Compound; Symmetry; Case; Theory; Remark; Result
Sc3CoAl3Sn2; No. 189; -; PBEsol+DMFT; -; "largest paramagnetic-state d-shell local moment at long times 0.086 μB; largest unscreened (instantaneous) d-shell local moment 1.385 μB; QP mass enhancement 1.065"
NbMo3Se7Te; No. 156; under biaxial strain of +2% in the (0001) plane; PBEsol+DMFT; -; "largest paramagnetic-state d-shell local moment at long times 0.254 μB; largest unscreened (instantaneous) d-shell local moment 1.780 μB; QP mass enhancement 1.167"
CrPd2Ag; P4/mmm; at 16 GPa; PBEsol+DMFT; -; "largest paramagnetic-state d-shell local moment at long times 4.114 μB; largest unscreened (instantaneous) d-shell local moment 4.236 μB"
TaCrAlC; No. 187; -; PBEsol+DMFT; -; "largest paramagnetic-state d-shell local moment at long times 0.625 μB; largest unscreened (instantaneous) d-shell local moment 2.057 μB; QP mass enhancement 1.530"
Mg2InCr3S8; No. 166; Cl_{S} (next to 3 Cr and 1 Mg), 1 in every 16 substituted; PBEsol+DMFT; not the ground state; "largest paramagnetic-state d-shell local moment at long times 3.438 μB; largest unscreened (instantaneous) d-shell local moment 3.604 μB"
Ni2Au; No. 164; -; PBEsol+DMFT; -; "largest paramagnetic-state d-shell local moment at long times 0.407 μB; largest unscreened (instantaneous) d-shell local moment 1.032 μB; QP mass enhancement 2.826"
BaSr2Mn2Si4O14; No. 5; -; PBEsol+DMFT; -; "largest paramagnetic-state d-shell local moment at long times 3.917 μB; largest unscreened (instantaneous) d-shell local moment 3.996 μB"
MnPd; No. 123; 6 GPa; PBEsol+DMFT; not the ground state; "largest paramagnetic-state d-shell local moment at long times 3.881 μB; largest unscreened (instantaneous) d-shell local moment 3.975 μB"
CoCu2; No. 187; (11-20) slab, 3.7 Å thick film; PBEsol+DMFT; -; "largest paramagnetic-state d-shell local moment at long times 1.750 μB; largest unscreened (instantaneous) d-shell local moment 1.905 μB"
Ca2MnAlO5; No. 8; Si_{Al}, 1 in every 4 substituted; PBEsol+DMFT; -; "largest paramagnetic-state d-shell local moment at long times 4.262 μB; largest unscreened (instantaneous) d-shell local moment 4.344 μB"
CrPd9Au2; No. 123; -; PBEsol+DMFT; -; "largest paramagnetic-state d-shell local moment at long times 4.264 μB; largest unscreened (instantaneous) d-shell local moment 4.363 μB"
ZrNi5As; No. 123; -; PBEsol+DMFT; -; "largest paramagnetic-state d-shell local moment at long times 0.057 μB; largest unscreened (instantaneous) d-shell local moment 1.022 μB; QP mass enhancement 1.280"
titanium monosulfide; No. 187; under biaxial strain of +1.6% in the (11-20) plane; PBEsol+DMFT; -; "largest paramagnetic-state d-shell local moment at long times 0.016 μB; largest unscreened (instantaneous) d-shell local moment 1.581 μB; QP mass enhancement 1.200"
HfV2Ga4; I4/mmm; -; PBEsol+DMFT; -; "largest paramagnetic-state d-shell local moment at long times 0.234 μB; largest unscreened (instantaneous) d-shell local moment 1.895 μB; QP mass enhancement 1.249"
MoSi7C8; No. 119; -; PBEsol+DMFT; -; "largest paramagnetic-state d-shell local moment at long times 1.342 μB; largest unscreened (instantaneous) d-shell local moment 2.082 μB"
MnFe3Co3; Fmm2; -; PBEsol+DMFT; -; "largest paramagnetic-state d-shell local moment at long times 2.866 μB; largest unscreened (instantaneous) d-shell local moment 3.236 μB"
1T-titanium disulfide; No. 164; Nb_{Ti}, 1 in every 9 substituted; PBEsol+DMFT; -; "largest paramagnetic-state d-shell local moment at long times 0.116 μB; largest unscreened (instantaneous) d-shell local moment 1.633 μB"
diamond cubic tin; -; Fe_{Sn}, 6.25% Fe doping; PBEsol+DMFT; -; "largest paramagnetic-state d-shell local moment at long times 2.707 μB; largest unscreened (instantaneous) d-shell local moment 2.838 μB"
NiNb; No. 11; -; PBEsol+DMFT; -; "largest paramagnetic-state d-shell local moment at long times 0.154 μB; largest unscreened (instantaneous) d-shell local moment 1.753 μB; QP mass enhancement 1.277"
niobium monocarbide; No. 187; -; PBEsol+DMFT; -; "largest paramagnetic-state d-shell local moment at long times 0.071 μB; largest unscreened (instantaneous) d-shell local moment 1.660 μB; QP mass enhancement 1.082"
TiTa2Si2; No. 127; -; PBEsol+DMFT; -; "largest paramagnetic-state d-shell local moment at long times 0.048 μB; largest unscreened (instantaneous) d-shell local moment 1.592 μB; QP mass enhancement 1.070"
Sr4RuMnO8; No. 65; S_{O} (next to 1 Mn), 1 in every 16 substituted; PBEsol+DMFT; not the ground state; "largest paramagnetic-state d-shell local moment at long times 2.983 μB; largest unscreened (instantaneous) d-shell local moment 3.188 μB"
Mn4CrSe8; No. 166; Cd_{Mn} (site 1 of 2), 1 in every 8 substituted; PBEsol+DMFT; -; "largest paramagnetic-state d-shell local moment at long times 4.365 μB; largest unscreened (instantaneous) d-shell local moment 4.425 μB"
Pt2CoAl3; No. 123; -; PBEsol+DMFT; -; "largest paramagnetic-state d-shell local moment at long times 0.235 μB; largest unscreened (instantaneous) d-shell local moment 1.320 μB; QP mass enhancement 1.233"
Mg2ZrRh4Ge; No. 123; -; PBEsol+DMFT; -; "largest paramagnetic-state d-shell local moment at long times 0.006 μB; largest unscreened (instantaneous) d-shell local moment 1.119 μB; QP mass enhancement 1.066"
Na2CrSnI6; No. 146; -; PBEsol+DMFT; -; "largest paramagnetic-state d-shell local moment at long times 4.006 μB; largest unscreened (instantaneous) d-shell local moment 4.076 μB"
SrLaNiO4; No. 107; (100) slab, 5.7 Å thick film; PBEsol+DMFT; -; "largest paramagnetic-state d-shell local moment at long times 1.605 μB; largest unscreened (instantaneous) d-shell local moment 1.743 μB"
Ti2AgPdGa2; No. 187; 12 GPa; PBEsol+DMFT; -; "largest paramagnetic-state d-shell local moment at long times 0.223 μB; largest unscreened (instantaneous) d-shell local moment 1.651 μB; QP mass enhancement 1.213"
MnGaGe; No. 129; Re_{Ga}, 1 in every 8 substituted; PBEsol+DMFT; -; "largest paramagnetic-state d-shell local moment at long times 2.769 μB; largest unscreened (instantaneous) d-shell local moment 3.124 μB"
Sc6RuSe2; P-62m; -; PBEsol+DMFT; -; "largest paramagnetic-state d-shell local moment at long times 0.049 μB; largest unscreened (instantaneous) d-shell local moment 1.478 μB; QP mass enhancement 1.013"
LiLuNiGe; No. 216; -; PBEsol+DMFT; -; "largest paramagnetic-state d-shell local moment at long times 0.000 μB; largest unscreened (instantaneous) d-shell local moment 0.988 μB"
V3GeN2; No. 194; at the lattice parameters of Ti3GeN2; PBEsol+DMFT; -; "largest paramagnetic-state d-shell local moment at long times 0.809 μB; largest unscreened (instantaneous) d-shell local moment 1.960 μB; QP mass enhancement 1.761"